AlAg5Mg2 [Pbam, no. 55]
functional: r2SCAN meta-GGA
density of states at the Fermi energy: 0.25 per eV per atom

PtRh3Y2 [R-3m, no. 166]
functional: r2SCAN meta-GGA
density of states at the Fermi energy: 0.65 per eV per atom

MnRh [Cmmm]
functional: r2SCAN meta-GGA
density of states at the Fermi energy: 0.69 per eV per atom

GaIrHf [Pnma, no. 62]
functional: r2SCAN meta-GGA
density of states at the Fermi energy: 0.46 per eV per atom

Np3AgTl4O12 [Im-3m, no. 229]
functional: r2SCAN+U
density of states at the Fermi energy: 0.28 per eV per atom

L12 Ni3Pt [Pm-3m]
functional: r2SCAN meta-GGA
density of states at the Fermi energy: 1.29 per eV per atom

NbNi2Rh [Pmmn]
functional: r2SCAN meta-GGA
density of states at the Fermi energy: 0.36 per eV per atom

alpha′-CoFe
functional: r2SCAN meta-GGA
density of states at the Fermi energy: 0.32 per eV per atom

Yb3Ga4Ge6 [C2/m]
functional: r2SCAN meta-GGA
density of states at the Fermi energy: 0.24 per eV per atom

Sn5Ag3Ba2 [P-4m2, no. 115]
functional: r2SCAN meta-GGA
density of states at the Fermi energy: 0.31 per eV per atom

TiZrCuS4 [Imma, no. 74]
functional: r2SCAN meta-GGA
density of states at the Fermi energy: 0.44 per eV per atom

AuNiNb2 [P4/mmm, no. 123]
functional: r2SCAN meta-GGA
density of states at the Fermi energy: 0.66 per eV per atom

Zr2SiAsS2 [P-4m2, no. 115]
functional: r2SCAN meta-GGA
density of states at the Fermi energy: 0.31 per eV per atom

CsKCd2BiSb [P3m1]
functional: r2SCAN+rVV10
density of states at the Fermi energy: 0.011 per eV per atom

In3Rh4Zr [I4/mmm, no. 139]
functional: r2SCAN meta-GGA
density of states at the Fermi energy: 0.41 per eV per atom

Au5Mn [P-62m, no. 189]
functional: r2SCAN meta-GGA
density of states at the Fermi energy: 0.31 per eV per atom